Computed values

CuY8 (space group P-62m) by DFT (r2SCAN) -> unit-cell volume (9 atoms) 274.5 Å³
Al2GaScN4 (space group P-42m) by DFT (PBE) -> unit-cell volume 95.70 Å³, number of formula units Z 1
PtRuCa2O6 (space group C2/m) by vdW-DF-cx -> unit-cell volume (20 atoms) 225.6 Å³
Al4Co6NiCu (space group I4/mmm) by hybrid DFT (HSE06) (remark: doubtful: the cell isn't fully relaxed) -> unit-cell volume 292.6 Å³, number of formula units Z 2, volume per atom 12.19 Å³
BaSrPd (space group R3m) by r2SCAN+rVV10 -> unit-cell volume (hexagonal axes, 9 atoms) 373.9 Å³
CdScLaMg (space group F-43m) by DFT (PBEsol) -> unit-cell volume (16 atoms) 409.5 Å³, volume per atom 25.60 Å³
Ru2CaO6 (space group P-31m) by DFT (r2SCAN) -> unit-cell volume 113.9 Å³, number of atoms in the cell 9
PtTa2S4Se2 (space group C2/m) by HSE06+D3(BJ) -> unit-cell volume 339.5 Å³, number of formula units Z 2
ordered Zr0.5Ti0.5O2 (space group I4_1/amd) by DFT (PBE) -> unit-cell volume (24 atoms) 301.0 Å³, volume per atom 12.54 Å³
BiLi3S4 (space group I-42m) by r2SCANh -> unit-cell volume (Z = 2) 357.6 Å³
Au5AgIn2O4 (space group Pm) by DFT (PBE) -> unit-cell volume (12 atoms) 241.1 Å³
CsCdInTe3 (space group C2/c) by vdW-DF3-opt2 -> unit-cell volume 3857 Å³, number of atoms in the cell 96
GaPSeS3 (space group P1) by DFT (r2SCAN) -> unit-cell volume (6 atoms) 143.2 Å³, volume per atom 23.86 Å³
SmLiAs (space group P4/nmm) by DFT (PBE) -> unit-cell volume (6 atoms) 123.7 Å³
Ba2Au5Ge2 (space group P4/mmm) by DFT (r2SCAN) -> unit-cell volume 246.3 Å³, number of atoms in the cell 9
Sn2PbBaO6 (space group P4/mmm) by MACE-MPA-0 (machine-learned potential) -> unit-cell volume (Z = 1) 143.3 Å³
A15 AuZr3 by DFT (PBEsol) -> unit-cell volume (Z = 2) 161.9 Å³
rock-salt stannous telluride (space group Fm-3m) by DFT (PBEsol) -> unit-cell volume 246.6 Å³, number of formula units Z 4
V6Mn7Mg11O24 (space group P-4m2) by r2SCAN+U -> unit-cell volume (48 atoms) 481.4 Å³
FeZrSr2O6 (space group Fm-3m) by DFT (PBE) -> unit-cell volume (Z = 4) 499.2 Å³, volume per atom 12.48 Å³
rutile-type cobaltous fluoride by rVV10 -> unit-cell volume 71.52 Å³, number of formula units Z 2
CdNaCsTe2 (space group I-4m2) by r2SCAN-L -> unit-cell volume 363.5 Å³, number of atoms in the cell 10
VMn3 (space group Pm-3m) by DFT (PBEsol) -> unit-cell volume (4 atoms) 44.04 Å³
Mg2Ba3 (space group P4/mmm) by PET-OMAD-S (machine-learned potential) -> unit-cell volume 430.9 Å³, number of formula units Z 2, volume per atom 43.09 Å³